Computed values

Crystal & Space group & Functional & Net magnetic moment [μB per formula unit] \\
\hline
LuYAl2O6 & Pmc21 & GGA-PBE & 0.00 \\